First-principles data

crystal; symmetry; method; result
Cs4FeSbCl12; P4/mmm, No. 123; r²SCAN+U+rVV10; "principal component of the electric field gradient at the cesium site -3.36 ×10²¹ V/m²; EFG asymmetry parameter η at the Cs site 0.41; magnitude of the Cs quadrupole coupling constant 0.279 MHz; highest pure quadrupole resonance frequency of cesium 0.059 MHz; principal component of the electric field gradient at the iron site 0.60 ×10²¹ V/m²; EFG asymmetry parameter η at the Fe site 0.00"
Zr4MnGa3; Pmm2, No. 25; DFT-r2SCAN; "principal component of the electric field gradient at the manganese site 3.41 ×10²¹ V/m²; EFG asymmetry parameter η at the Mn site 0.96; magnitude of the Mn quadrupole coupling constant 27.2 MHz; highest pure quadrupole resonance frequency of manganese 7.24 MHz"
ordered BiSb0.5As0.5; R3m, No. 160; r²SCAN+rVV10; "principal component of the electric field gradient at the antimony site -3.44 ×10²¹ V/m²; EFG asymmetry parameter η at the Sb site 0.00; magnitude of the Sb quadrupole coupling constant 45.1 MHz; highest pure quadrupole resonance frequency of antimony 13.5 MHz; principal component of the electric field gradient at the arsenic site -5.13 ×10²¹ V/m²; EFG asymmetry parameter η at the As site 0.00"
LaAu5Ge2; Immm, No. 71; DFT-r2SCAN; "principal component of the electric field gradient at the lanthanum site 5.60 ×10²¹ V/m²; EFG asymmetry parameter η at the La site 0.46; magnitude of the La quadrupole coupling constant 27.9 MHz; highest pure quadrupole resonance frequency of lanthanum 5.85 MHz; principal component of the electric field gradient at the germanium site 5.20 ×10²¹ V/m²; EFG asymmetry parameter η at the Ge site 0.72"
Sr3TeO6; R-3; DFT-r2SCAN; "principal component of the electric field gradient at the tellurium site -0.54 ×10²¹ V/m²; EFG asymmetry parameter η at the Te site 0.00; principal component of the electric field gradient at the oxygen site 9.82 ×10²¹ V/m²; EFG asymmetry parameter η at the O site 0.21; magnitude of the O quadrupole coupling constant 6.08 MHz; highest pure quadrupole resonance frequency of oxygen 1.81 MHz"
Rb2ZnPd3F12; C2/m; DFT-r2SCAN; "principal component of the electric field gradient at the rubidium site 1.07 ×10²¹ V/m²; EFG asymmetry parameter η at the Rb site 0.54; magnitude of the Rb quadrupole coupling constant 3.44 MHz; highest pure quadrupole resonance frequency of rubidium 1.80 MHz; principal component of the electric field gradient at the zinc site 3.36 ×10²¹ V/m²; EFG asymmetry parameter η at the Zn site 0.20"
Cs2KZn2F7; I4/mmm, No. 139; DFT-r2SCAN; "principal component of the electric field gradient at the cesium site 3.67 ×10²¹ V/m²; EFG asymmetry parameter η at the Cs site 0.00; magnitude of the Cs quadrupole coupling constant 0.304 MHz; highest pure quadrupole resonance frequency of cesium 0.065 MHz; principal component of the electric field gradient at the potassium site -0.025 ×10²¹ V/m²; EFG asymmetry parameter η at the K site 0.00"
CaSnI4; C2/m, No. 12; r²SCAN+rVV10; "principal component of the electric field gradient at the calcium site 0.13 ×10²¹ V/m²; EFG asymmetry parameter η at the Ca site 0.57; magnitude of the Ca quadrupole coupling constant 0.128 MHz; highest pure quadrupole resonance frequency of calcium 0.027 MHz; principal component of the electric field gradient at the tin site 0.58 ×10²¹ V/m²; EFG asymmetry parameter η at the Sn site 0.49"
Sc2HfCu4Ge4; Immm, No. 71; DFT-r2SCAN; "principal component of the electric field gradient at the scandium site 1.23 ×10²¹ V/m²; EFG asymmetry parameter η at the Sc site 0.10; magnitude of the Sc quadrupole coupling constant 6.56 MHz; highest pure quadrupole resonance frequency of scandium 1.41 MHz; principal component of the electric field gradient at the hafnium site 6.53 ×10²¹ V/m²; EFG asymmetry parameter η at the Hf site 0.39"
K2MnBr2F2; I4/mmm; r²SCAN+U; "principal component of the electric field gradient at the potassium site 1.39 ×10²¹ V/m²; EFG asymmetry parameter η at the K site 0.00; magnitude of the K quadrupole coupling constant 2.03 MHz; highest pure quadrupole resonance frequency of potassium 1.01 MHz; principal component of the electric field gradient at the manganese site -0.71 ×10²¹ V/m²; EFG asymmetry parameter η at the Mn site 0.00"
Mg2MnAu8; C2/m, No. 12; DFT-r2SCAN; "principal component of the electric field gradient at the magnesium site 0.40 ×10²¹ V/m²; EFG asymmetry parameter η at the Mg site 0.39; magnitude of the Mg quadrupole coupling constant 1.92 MHz; highest pure quadrupole resonance frequency of magnesium 0.561 MHz; principal component of the electric field gradient at the manganese site -1.09 ×10²¹ V/m²; EFG asymmetry parameter η at the Mn site 0.62"
S5I2O18; C2/c, No. 15; r²SCAN+rVV10; "principal component of the electric field gradient at the iodine site -211 ×10²¹ V/m²; EFG asymmetry parameter η at the I site 0.13; magnitude of the I quadrupole coupling constant 3512 MHz; highest pure quadrupole resonance frequency of iodine 1050 MHz"
CoNi3Rh2; C2/m; DFT-r2SCAN; "principal component of the electric field gradient at the cobalt site 4.61 ×10²¹ V/m²; EFG asymmetry parameter η at the Co site 0.40; magnitude of the Co quadrupole coupling constant 46.8 MHz; highest pure quadrupole resonance frequency of cobalt 9.86 MHz; principal component of the electric field gradient at the rhodium site 0.90 ×10²¹ V/m²; EFG asymmetry parameter η at the Rh site 0.43"
CsRb2PuCl5; Immm, No. 71; r²SCAN+U; "principal component of the electric field gradient at the cesium site 3.17 ×10²¹ V/m²; EFG asymmetry parameter η at the Cs site 0.70; magnitude of the Cs quadrupole coupling constant 0.263 MHz; highest pure quadrupole resonance frequency of cesium 0.053 MHz; principal component of the electric field gradient at the rubidium site -3.09 ×10²¹ V/m²; EFG asymmetry parameter η at the Rb site 0.20"
Sc2AgIn5; Pbam, No. 55; DFT-r2SCAN; "principal component of the electric field gradient at the scandium site 0.09 ×10²¹ V/m²; EFG asymmetry parameter η at the Sc site 0.81; magnitude of the Sc quadrupole coupling constant 0.482 MHz; highest pure quadrupole resonance frequency of scandium 0.096 MHz; principal component of the electric field gradient at the silver site 3.05 ×10²¹ V/m²; EFG asymmetry parameter η at the Ag site 0.33"
Y3Cu4Zn4; Immm; DFT-r2SCAN; "principal component of the electric field gradient at the zinc site -3.62 ×10²¹ V/m²; EFG asymmetry parameter η at the Zn site 0.31; magnitude of the Zn quadrupole coupling constant 10.7 MHz; highest pure quadrupole resonance frequency of zinc 3.14 MHz"
FrNa2NbO4; I-42m; DFT-r2SCAN; "principal component of the electric field gradient at the francium site -5.86 ×10²¹ V/m²; EFG asymmetry parameter η at the Fr site 0.00; principal component of the electric field gradient at the sodium site 1.57 ×10²¹ V/m²; EFG asymmetry parameter η at the Na site 0.00; magnitude of the Na quadrupole coupling constant 3.96 MHz; highest pure quadrupole resonance frequency of sodium 1.98 MHz"
CaLa2GaN; P4/mmm, No. 123; r²SCAN+rVV10; "principal component of the electric field gradient at the nitrogen site 1.65 ×10²¹ V/m²; EFG asymmetry parameter η at the N site 0.00; magnitude of the N quadrupole coupling constant 0.818 MHz; highest pure quadrupole resonance frequency of nitrogen 0.613 MHz"
Eu2(AsO4)(CO3); P-1, No. 2; DFT-r2SCAN; "principal component of the electric field gradient at the carbon site 3.05 ×10²¹ V/m²; EFG asymmetry parameter η at the C site 0.14; principal component of the electric field gradient at the arsenic site 3.39 ×10²¹ V/m²; EFG asymmetry parameter η at the As site 0.90; magnitude of the As quadrupole coupling constant 25.5 MHz; highest pure quadrupole resonance frequency of arsenic 14.3 MHz"
cubic Tm2O3; -; DFT-r2SCAN; "principal component of the electric field gradient at the oxygen site 1.49 ×10²¹ V/m²; EFG asymmetry parameter η at the O site 0.47; magnitude of the O quadrupole coupling constant 0.925 MHz; highest pure quadrupole resonance frequency of oxygen 0.267 MHz"
CaCuGe2; Cmcm; DFT-r2SCAN; "principal component of the electric field gradient at the calcium site -1.07 ×10²¹ V/m²; EFG asymmetry parameter η at the Ca site 0.81; magnitude of the Ca quadrupole coupling constant 1.05 MHz; highest pure quadrupole resonance frequency of calcium 0.210 MHz; principal component of the electric field gradient at the copper site -2.28 ×10²¹ V/m²; EFG asymmetry parameter η at the Cu site 0.34"
CsTlCeCl6; P-31c; r²SCAN+rVV10; "principal component of the electric field gradient at the cerium site 1.71 ×10²¹ V/m²; EFG asymmetry parameter η at the Ce site 0.00; principal component of the electric field gradient at the chlorine site 3.33 ×10²¹ V/m²; EFG asymmetry parameter η at the Cl site 0.62; magnitude of the Cl quadrupole coupling constant 6.58 MHz; highest pure quadrupole resonance frequency of chlorine 3.49 MHz"
Na2ZrTe2Se; C2/m, No. 12; r²SCAN+rVV10; "principal component of the electric field gradient at the zirconium site -1.24 ×10²¹ V/m²; EFG asymmetry parameter η at the Zr site 0.24; magnitude of the Zr quadrupole coupling constant 5.26 MHz; highest pure quadrupole resonance frequency of zirconium 1.56 MHz; principal component of the electric field gradient at the tellurium site -7.00 ×10²¹ V/m²; EFG asymmetry parameter η at the Te site 0.14"
CaAgSi2; Cmcm, No. 63; DFT-r2SCAN; "principal component of the electric field gradient at the calcium site -0.23 ×10²¹ V/m²; EFG asymmetry parameter η at the Ca site 0.69; magnitude of the Ca quadrupole coupling constant 0.230 MHz; highest pure quadrupole resonance frequency of calcium 0.047 MHz; principal component of the electric field gradient at the silver site -2.81 ×10²¹ V/m²; EFG asymmetry parameter η at the Ag site 0.75"